{"compound": "monoclinic LiPrO2", "space_group": "P2_1/c, #14", "system": "iron substitutional on lithium (Fe_Li)", "method": "r²SCAN with HSE06 band edges", "remark": "further charges may be stable; 4f levels left out", "(+3/+2) level's depth below the conduction band minimum [eV]": 4.40, "(+2/+1) level relative to the valence band maximum [eV]": 2.17, "(+2/+1) level's depth below the conduction band minimum [eV]": 2.79, "(+1/0) level relative to the valence band maximum [eV]": 3.31, "(+1/0) level's depth below the conduction band minimum [eV]": 1.65}
{"compound": "monoclinic GeIrSe", "space_group": "P2_1, #4", "system": "missing selenium atom (v_Se), site 2a at 0.15 0.75 0.62", "method": "r²SCAN with HSE06 band edges", "remark": "further charges may be stable", "(0/−1) level's depth below the conduction band minimum [eV]": 0.28, "(−1/−2) level's depth below the conduction band minimum [eV]": 0.24}